{"formula": "4H-SnS2", "case": "at 6 GPa", "xc": "r2SCAN+D3(BJ)", "dilatation ΔV/V [%]": -11.72}
{"formula": "HfNb5Pd2", "sg": "Immm", "case": "-2% biaxial strain in the (100) plane", "xc": "r2SCAN", "lowest Γ-point phonon frequency excluding acoustic modes (imaginary reported as negative) [cm-1]": 75.48}
{"formula": "V2Ir3Zn", "sg": "#123", "xc": "LDA (VWN)", "DOS within ~0.2 eV of EF [states/eV per atom]": 0.901}
{"formula": "ZnInAsTe", "sg": "#160", "case": "N at the Te position (N_Te)", "xc": "r2SCAN+rVV10 with HSE06 band edges", "(0/-) defect level above the top of the valence band [eV]": 0.04, "(0/-) defect level below the bottom of the conduction band [eV]": 0.98}
{"formula": "Ag2HgSnSe3S", "sg": "#8", "xc": "r2SCAN+rVV10", "average net Bader charge per Ag atom [e]": 0.35, "average net Bader charge per Hg atom [e]": 0.47, "average net Bader charge per Sn atom [e]": 1.34, "average net Bader charge per Se atom [e]": -0.58, "average net Bader charge per S atom [e]": -0.77}
{"formula": "KFeBr3", "sg": "#62", "case": "at 300 K", "xc": "r2SCAN+U+rVV10", "frequency at which the normalised accumulated lattice thermal conductivity reaches 50% [cm-1]": 35, "frequency at which the normalised accumulated lattice thermal conductivity reaches 90% [cm-1]": 96}
{"formula": "RbBa3Ir6O19", "sg": "P-3m1", "xc": "r2SCAN", "ΔEf [eV/atom]": -1.31}
{"formula": "B20 MnSi (001) surface", "case": "4.5 Å film", "xc": "PBEsol", "calculated energy band gap [eV]": 0.00, "lab value": "bulk MnSi (P213): band gap 0 eV (a metal, no gap)"}
{"formula": "TbFe(CN)6·4H2O", "sg": "#63", "xc": "r2SCAN+rVV10", "terbium phonon band centre [cm-1]": 133, "iron phonon band centre [cm-1]": 340, "carbon phonon band centre [cm-1]": 714, "oxygen phonon band centre [cm-1]": 376, "nitrogen phonon band centre [cm-1]": 549, "hydrogen phonon band centre [cm-1]": 1661}
{"formula": "AuInTe4", "sg": "#2", "xc": "r2SCAN", "calculated energy band gap [eV]": 0.00}
{"formula": "LaNbF7", "sg": "P21/c", "xc": "r2SCAN+rVV10", "D_calc [g/cm³]": 5.46, "E_hull (compound itself excluded from the hull) [meV atom⁻¹]": 1, "cohesive energy (E_coh) [eV/atom]": 5.75}
{"formula": "silver (111) bonded to molybdenum mononitride (10−11)", "xc": "r2SCAN+rVV10", "W_sep [J/m²]": 2.15, "adhesion work (no more than twice the surface energy of the metal) [J/m²]": 2.15, "contact angle [degrees]": 42.9, "interfacial separation [Å]": 2.16}
{"formula": "tetragonal yttrium disilicide (001)/hexagonal cadmium sulfide (10-10)", "xc": "r2SCAN+rVV10", "remark": "this method failed a lab check: work of separation", "W_sep [J/m²]": 0.71}
{"formula": "SrSn2Te3", "sg": "#164", "xc": "r2SCAN+rVV10 shifted to the HSE06 gap", "calculated absorption onset relative to the band gap [eV]": 0.29, "E_onset (direct absorption, α = 10/μm) [eV]": 1.73, "direct absorption coefficient at 589 nm [per μm]": 29, "ideal solar conversion efficiency of a 0.5 micron thick PV cell without phonon-assisted absorption [%]": 25.3}
{"formula": "TaB", "sg": "#63", "case": "+1.6% biaxial strain in the (001) plane, other dimensions held", "xc": "HSE06", "lowest Γ-point phonon frequency excluding acoustic modes (imaginary reported as negative) [cm-1]": 154.7}
{"formula": "PdAgSn2", "sg": "#164", "xc": "r2SCAN", "principal EFG component Vzz at the Pd site [×10²¹ V/m²]": -4.18, "electric field gradient asymmetry η at the palladium nucleus": 0.00, "unsigned quadrupole coupling constant (QCC) of Pd [MHz]": 66.8, "highest nuclear quadrupole resonance frequency of palladium [MHz]": 20.0, "principal EFG component Vzz at the Ag site [×10²¹ V/m²]": -8.77, "electric field gradient asymmetry η at the silver nucleus": 0.00}
{"formula": "4H-SiC", "case": "antisite C on the Si sublattice (C_Si), site 2a at 0 0 0, in the growth that favours it most", "xc": "r2SCAN with HSE06 band edges", "ΔHf (EF = E_VBM + Eg/2) [eV]": 3.27}
{"formula": "GeNF", "sg": "Cmc21", "xc": "r2SCAN and r2SCAN+rVV10", "εs": 6.8}
{"formula": "BaRhNbO6", "sg": "#5", "xc": "r2SCAN", "remark": "Some of its fitted couplings may be false, so none of these values can be relied on", "average spin moment per Rh atom including induced moments [μ_B]": 2}
{"formula": "YIrIn", "sg": "#189", "xc": "r2SCAN", "R at λ = 450 nm [%]": 52, "R at λ = 550 nm [%]": 45, "R at λ = 633 nm [%]": 48, "R at λ = 650 nm [%]": 51}
{"formula": "Pt2RhSi", "sg": "#12", "xc": "r2SCAN", "mean imaginary part of the interband dielectric function from 800 to 2500 nm": 41}
{"formula": "Sc3Ti3In2", "sg": "Pm", "xc": "r2SCAN", "ΔEf [eV/atom]": -0.28}
{"formula": "ScSbS3", "sg": "#62", "xc": "r2SCAN+rVV10", "ΔEf [eV/atom]": -1.19}
{"formula": "zincblende GaAs", "sg": "#216", "case": "Sn-vacancy pair (Sn_Ga–V_As)", "xc": "HSE06", "remark": "Sn_Ga–v_As can rearrange into a lower defect", "total spin moment for q = +2 [μ_B]": 0, "total spin moment for q = 0 [μ_B]": 0}